Computed values

According to PBEsol+SOC, NiMoO₃ (R3̄) has a mean density of states in a window of roughly ±0.2 eV centred on EF of 0.390 states/eV per atom, a highest spin moment of any atom of 1.094 Bohr magnetons and a maximum absolute m_orb over all atomic sites of 0.103 Bohr magnetons.

At the rVV10 level, SnPbAs₂ (R3m) (+2.4% shear strain between [11-20] and [1-100]) shows a mean density of states in a window of roughly ±0.2 eV centred on EF of 0.552 states/eV per atom, an average Fermi velocity of 6.728 10⁵ m/s, a strain-induced change in total energy of 1.117 meV/atom and a shear stress component of 0.534 GPa.

At the r²SCAN level, As on N's site next to Be on Ga's site in wurtzite GaN (P63mc) (remark: As_N–Be_Ga(+4) can rearrange into a lower defect; As_N–Be_Ga(+4) has rearranged away from the named sites; As_N–Be_Ga(+4) may not be converged; As_N–Be_Ga can rearrange into a lower defect) shows a metastable (4+/3+) charge transition level above the VBM of -0.21 eV.

According to r²SCAN, LaTa₂O₆ (C2/m) has an ε″ (interband, 0.5 eV) of 0.00, an ε″ (interband, 0.75 eV) of 0.00, an ε″ (interband, 1 eV) of 0.32, an ε″ (interband, 1.25 eV) of 1.5, an ε″ (interband, 1.5 eV) of 2.6 and an ε″ (interband, 2 eV) of 0.41.

At the r2SCAN+rVV10 level, Sc₂Si₂O₇(110) covered by Bi(0001) shows an interfacial separation of 2.92 Å.

At the r²SCAN level, Rb₇Au₄H (C2/m) shows a ρλ along the worst axis of 64.8 ×10⁻¹⁶ Ω m².

At the r²SCAN level, PdAu₃Zn₈ (P1) shows a nearest-neighbour Pd–Zn distance of 2.52 Å, a nearest-neighbour Au–Zn distance of 2.55 Å and a Zn–Zn nearest-neighbor distance of 2.57 Å.

At the r²SCAN level, AgMn₄S₈ (F4̄3m) shows an ε″ (interband, 0.5 eV) of 5.7, an ε″ (interband, 0.75 eV) of 8.9, an ε″ (interband, 1 eV) of 14, an ε″ (interband, 1.25 eV) of 12, an ε″ (interband, 1.5 eV) of 14 and an ε″ (interband, 2 eV) of 9.9.

According to r²SCAN, DyTa₇O₁₉(101̄2) surface (P6̄c2) has an E_surf of 1.28 J m-2.

According to r2SCAN+rVV10, Na₂AgOsCl₈ (P2/m) has an electric field gradient Vzz at Na of 0.76 ×10²¹ V/m², a quadrupole asymmetry parameter for sodium of 0.13, an abs(CQ) for Na of 1.92 MHz, a highest zero-field quadrupole resonance frequency of the Na nuclei of 0.963 MHz and a quadrupole asymmetry parameter for silver of 0.19.

According to r²SCAN, Yb3Ga8 (Immm) has a number of electrons in occupied 5d states per Yb atom of 1.7, an occupied Yb 5d band centre relative to EF of -3.57 eV, a number of electrons in occupied 4f states per Yb atom of 13.7, an occupied Yb 4f band centre relative to EF of -0.32 eV, a number of electrons in occupied 4s states per Ga atom of 0.9 and an occupied Ga 4s band centre relative to EF of -7.04 eV.

According to r²SCAN, NbMo4 (C2/m) has a number of electrons in occupied 4d states per Nb atom of 4.2, an occupied Nb 4d band centre relative to EF of -2.41 eV, a number of electrons in occupied 4d states per Mo atom of 5.1 and an occupied Mo 4d band centre relative to EF of -2.69 eV.

At the r2SCAN+rVV10 level, the fcc Al(111)/tetragonal KInTe₂(100) interface (remark: this method failed a lab check: work of separation) shows a work of interfacial separation of 0.350 J m-2.

According to r²SCAN, ZrPd₄Sn (Cmmm) has a λ at the reflectance dip of 480 nm and a reflectivity at the dip wavelength of 43 %.

According to r2SCAN+rVV10, C14H8AgN3O3 (P-1) has a shear modulus of 5.7 GPa, a Young's modulus E of 15.2 GPa, a negative ratio of transverse to axial strain of 0.33, a ρ_calc of 1.96 g cm⁻³, an incompressibility K of 13.8 GPa and a universal anisotropy index A^U of 7.6.

According to HSE06 with spin–orbit coupling, p-type transport in alpha-antimony(III,V) oxide has a Seebeck coefficient (1e+18 cm⁻³ doping, 600 K) of 722 μV K⁻¹, a Seebeck coefficient (1e+19 cm⁻³ doping, 600 K) of 524 μV K⁻¹, a Seebeck coefficient (1e+20 cm⁻³ doping, 600 K) of 328 μV K⁻¹ and a Seebeck coefficient (1e+21 cm⁻³ doping, 600 K) of 148 μV K⁻¹.

According to r²SCAN, In₃P₂As(010) surface (Cc) (18.9 Å film) has a mean nearest-neighbour (NN) spacing of 2.560 Å, a z_max − z_min of the slab's atomic positions of 17.45 Å and a shortest interatomic distance d_min of 2.512 Å.

According to HSE, Rb₄V₆O₁₂(TeO₆)(TeO₃)₂ (R3̄c) has a computed direct band gap of 4.03 eV, a computed band gap with SOC of 4.03 eV and a computed direct gap Eg,dir with spin-orbit coupling included of 4.03 eV.

According to r²SCAN, Zr2Si (I4/mcm) has a combined compliance S11 + S12 (0 K) of 3.87 1/TPa, a s13(0 K) of -1.24 1/TPa and a s33(0 K) of 4.94 1/TPa.

At the r²SCAN level, the (110) surface of B2 AuZn (Pm-3m) (ending in AuZn over AuZn) shows a WF of 4.84 eV.

According to r2SCAN+U, MnSc₂O₄ (Fd3̄m) has a total magnetic moment per atom of 0.00 Bohr magnetons per atom.

According to r²SCAN, Heusler LiPd₂Ge (Fm3̄m) has an ε″ (interband, 0.5 eV) of 55, an ε″ (interband, 0.75 eV) of 18, an ε″ (interband, 1 eV) of 7.2, an ε″ (interband, 1.25 eV) of 4.1, an ε″ (interband, 1.5 eV) of 3.5 and an ε″ (interband, 2 eV) of 4.7.

At the PET-OMat-S (machine-learned potential) level, ordered AlP₀.₆₂₅As₀.₃₇₅ (Amm2) shows a θD from elastic constants of 464.7 K.

At the r²SCAN level, HfTa3C4 (Pm-3m) shows a stiffness matrix element C11 of 695 GPa, a stiffness matrix element C12 of 127 GPa and a stiffness matrix element C44 of 196 GPa.